Computed values

Pb₃ZrTi₂O₉ (lead zirconium titanium oxide) [Cmmm]
functional: LDA
cell volume V: 375.7 Å³
number of formula units Z: 2
volume per atom: 12.52 Å³

Cs₃YSb₂ (cesium yttrium antimonide) [Ibam]
functional: r2SCAN
cell volume V (24 atoms): 1231 Å³

Mg₃Zn₂O₅ (magnesium zinc oxide) [Cmc2₁]
functional: r2SCAN
cell volume V: 472.4 Å³
number of formula units Z: 4

NaLiZnCl₄ (sodium lithium zinc chloride) [Pc]
functional: r2SCAN
cell volume V: 368.6 Å³
number of atoms in the cell: 14

CaNiN [P42/mmc]
functional: r2SCAN
cell volume V: 87.57 Å³
number of atoms in the cell: 6

Cd2SeTe [R-3m]
functional: PBE
cell volume V (hexagonal axes): 315.1 Å³
number of formula units Z: 3
volume per atom: 26.26 Å³

Ba₂CaF₆ (barium calcium fluoride) [P3̄m1]
functional: PET-MAD-S 1.6 (machine-learned potential)
cell volume V (Z = 1): 159.2 Å³

LiYI₄ (lithium yttrium iodide) [P2/m]
functional: r2SCAN+rVV10
cell volume V (6 atoms): 221.4 Å³

TiTe₂ (titanium telluride) [P6₃/mmc]
functional: LDA
cell volume V (6 atoms): 151.6 Å³

PbGa₅P₄ (lead gallium phosphide) [R3m]
functional: SevenNet-0 (machine-learned potential)
cell volume V (hexagonal axes, Z = 3): 679.5 Å³
volume per atom: 22.65 Å³

LiYMo₂O₈ (lithium yttrium molybdenum oxide) [P1̄]
functional: r2SCAN
cell volume V (Z = 2): 302.4 Å³

SbI₃Cl₃F₅ [P1]
functional: SevenNet-0+D3(BJ) (machine-learned potential)
cell volume V: 318.8 Å³
number of atoms in the cell: 12

B2 OsSi
functional: r2SCAN
cell volume V (Z = 1): 25.36 Å³

Be2Si2P3As [C2]
functional: LDA
cell volume V (16 atoms): 268.1 Å³

RbClF [I4/mmm]
functional: MS-PBEl
cell volume V: 327.5 Å³
number of formula units Z: 4

NaAgS₂O₃·H₂O [Pc]
functional: r2SCAN
cell volume V: 542.8 Å³
number of atoms in the cell: 40